{"formula": "Fe₂PdPt₆", "sg": "C2/m, No. 12", "xc": "r2SCAN", "hull distance [meV per atom]": 37, "cohesive energy Ec [eV/atom]": 5.51, "DOS at EF [per eV per atom]": 0.72, "bare electronic specific heat coefficient γ [mJ/(mol K²)]": 15.30, "mass density [g cm⁻³]": 17.41, "ΔHf (incl. SOC) [eV/atom]": -0.217}